{"compound": "Mg3BN3", "space_group": "P4/mmm", "system": "B 1s core level, reference: ZrB2, in space group 191", "method": "r2SCAN", "binding energy below the valence band edge [eV]": 190.12, "core-level shift (CLS) [eV]": 2.22, "initial-state term of the binding energy shift ΔEB [eV]": 0.39, "final-state contribution to the core-level shift [eV]": 1.83}